| crystal | symmetry | system | method | result |
|---|---|---|---|---|
| Sr2Mg3Cd | R-3m | - | r²SCAN | interband contribution to ε_2 at 0.5 eV 62; interband contribution to ε_2 at 0.75 eV 51; interband contribution to ε_2 at 1 eV 36; interband contribution to ε_2 at 1.25 eV 20; interband contribution to ε_2 at 1.5 eV 15; interband contribution to ε_2 at 2 eV 5.7 |
| MgSb2S4 | Pnma | (001) surface | r2SCAN+rVV10 | γ_surf 0.39 J m⁻² |
| Pnnm RuAs2(010) on I-42d ZnGeP2(101) | - | - | r2SCAN+rVV10 | interface separation energy 1.12 J m⁻²; minimum interfacial distance 2.39 Å; interface dipole barrier 0.18 eV |
| Hf2TiNi4Ge4 | Immm | - | r²SCAN | interband ε_2 averaged over 800–2500 nm 34 |